First-principles data

## CuHfZr4 in P4/mmm, No. 123
r²SCAN results
unscreened free-carrier plasma energy ħω_p: 3.83 eV
minimum unscreened plasma energy over polarizations: 3.04 eV
energy of the lowest plasmon mode: 16.59 eV
plasmonic quality factor −ε_1/ε_2 at 633 nm: 0.38
solar absorptance at zero transmittance: 36 %
fraction of daylight transmitted by a 10-nm-thick film: 25 %

## In5Ga3P6As2 in Pm, neutral P vacancy (site 5 of 6), 32-atom cell
r2SCAN+D3(BJ) results
remark: doubtful
net μ_spin per cell: 0.333 Bohr magnetons
maximum local spin moment: 0.037 Bohr magnetons

## La3Mo2O10 in P1, No. 1
r2SCAN+U results
magnetization M: 0.07 μ_B/atom

## Al2P in P-3m1
PET-OMat-S (machine-learned potential) results
average volume per atom: 17.1 Å³ per atom

## Ag5Cr in Cmmm, No. 65
r²SCAN results
computed electronic band gap: 0.00 eV

## HfTiNbGe in P4mm
HSE results
bulk modulus B: 140 GPa

## Ce3Sn in Pm-3m
r²SCAN results
imaginary part of the dielectric constant due to interband transitions at 0.5 eV: 78
imaginary part of the dielectric constant due to interband transitions at 0.75 eV: 55
imaginary part of the dielectric constant due to interband transitions at 1 eV: 48
imaginary part of the dielectric constant due to interband transitions at 1.25 eV: 40
imaginary part of the dielectric constant due to interband transitions at 1.5 eV: 25
imaginary part of the dielectric constant due to interband transitions at 2 eV: 21

## CaF6Ge2 in C2/c, No. 15
r²SCAN results
electron DOS effective mass: 4.7 m₀
conduction-band effective DOS at room temperature: 2.6e+20 cm⁻³
gap to the next-higher conduction band: 0.00 eV
hole eff. mass: 2.5 m₀
hole DOS effective mass: 3.9 m₀
N_v at room temperature: 1.9e+20 cm⁻³

## CaSn2 in P-3m1, No. 164
PET-MAD-S 1.6 (machine-learned potential) results
formation energy: -0.50 eV atom⁻¹

## B2BeN2O in Cmc2_1, No. 36
r²SCAN results
formation energy: -1.72 eV atom⁻¹

## C10H10CuN2O4 in P-1, No. 2
r2SCAN+rVV10 results
mean atomic spin moment of copper including its induced spin density: 1 Bohr magnetons

## Ca6PoSe5 in C2/m
r2SCAN+rVV10 results
effective mass of holes at an angle of 13° to [101]: 0.46 m₀
effective mass of holes in the b direction: 0.85 m₀
effective mass of holes at an angle of 12° to [10−1]: 0.89 m₀

## BiO2 in Pnna
r²SCAN results
energy separation between the two highest valence bands: 0.00 eV

## Ni7As in Fm-3m
r²SCAN results
unscreened free-carrier plasma energy ħω_p: 4.22 eV
energy of the lowest plasmon mode: 17.12 eV
plasmonic quality factor −ε_1/ε_2 at 633 nm: 0.36
solar absorptance at zero transmittance: 33 %
fraction of daylight transmitted by a 10-nm-thick film: 19 %
avg. Im ε_inter for λ from 800 to 2500 nm: 53

## AgCu2F8In in I-4, No. 82
r2SCAN+U results
μ_0M: 0.15 T

## Al5N6Sc in P3m1, No. 156, (0001) biaxial strain, ε = +1.5%
GGA-PBEsol results
lowest zone-centre optic mode frequency (negative when imaginary): 95.06 cm-1
κ_l,avg (300 K): 89.08 W/m·K
lattice thermal conductivity perpendicular to the c axis at room temperature: 114.6 W/m·K
direction-averaged lattice contribution to the thermal conductivity at room temperature with every element isotopically pure: 89.15 W/m·K

## PdPtSn in P31m, No. 157, neutral Pt_Sn (next to 6 Pd and 3 Pt), 27-atom supercell, referenced to the pure elements
GGA-PBEsol results
E_form: 1.82 eV

## Ba5Bi2OSe in P4/mmm, No. 123
r2SCAN+rVV10 results
ΔE_hull: 53 meV atom⁻¹
cohesion energy: 4.24 eV atom⁻¹
calculated density: 5.91 g/cm3
E_form (SOC): -1.813 eV atom⁻¹

## LiLa2AuO2S2 in P-4m2
GGA-PBEsol results
θ_D from the mean sound velocity: 297.7 K

## Ti3Co2Al3 in P-62m, (10-10) surface, 17.4 Å film
HSE results
computed electronic band gap: 0.00 eV

## Na2CN2 in C2/m
r²SCAN results
computed electronic band gap: 3.75 eV

## wurtzite-stannite CdCu2GeS4, V_S, Wyckoff site 4b, x = 0.23, y = 0.84, z = 0.86, growth conditions minimizing the defect formation energy
r2SCAN with HSE06 band edges results
remark: further charges may be stable
defect formation energy at the valence band maximum (q = 0): 1.34 eV

## BaCuSiTe3 in Pc
r2SCAN+rVV10 results
stiffness coefficient c11: 57.6 GPa
stiffness coefficient c12: 18.9 GPa
stiffness coefficient c13: 15.5 GPa
stiffness coefficient c22: 38.6 GPa
stiffness coefficient c23: 22.2 GPa
stiffness coefficient c33: 39.3 GPa

## Sr2Pd5As2 in P4/mmm
r²SCAN results
small-sphere absorption in water over the 400–700 nm range: 21 μm²/μm³
small-sphere absorption in water over the 700–1350 nm range: 11 μm²/μm³

## F9Fe3K in Amm2, No. 38
r2SCAN+U results
electron DOS effective mass: 31 m₀
conduction-band effective DOS at room temperature: 4.4e+21 cm⁻³
energy separation to the next conduction band of the same spin: 0.00 eV
hole DOS effective mass: 33 m₀
N_v at room temperature: 4.8e+21 cm⁻³
VB1–VB2 splitting in the spin channel of the VBM: 1.96 eV

## LiMg2NS in P4/mmm, No. 123
DFT-LDA results
remark: without LO-TO splitting
top zone-centre optical mode: 705 cm-1

## ScTiAs in P4/nmm
r²SCAN results
bulk modulus B: 114 GPa

## Ca2NiIrO6 in C2/m
r2SCAN+U results
ΔE_hull: 26 meV atom⁻¹
calculated density: 6.21 g/cm3
E_form (SOC): -2.007 eV atom⁻¹

## Ni4BP in P4/mmm
r²SCAN results
DOS(E_F): 0.49 per eV per atom

## Rb2Zn2AsP in P-6m2, C on P's site
r2SCAN+rVV10 with HSE06 band edges results
remark: further charges may be stable
number of unpaired spins in charge state 0: 1
number of unpaired spins in charge state -1: 0.00

## Au10Cu2La in Fmmm, No. 69
r²SCAN results
ρλ along the worst axis: 20.7 ×10⁻¹⁶ Ω m²

## Br9Cs3Mn2Sn in P-3m1, No. 164
r2SCAN+U+rVV10 results
m_h* (ab plane): 0.81 m₀
effective mass of holes in the c direction: 8.3 m₀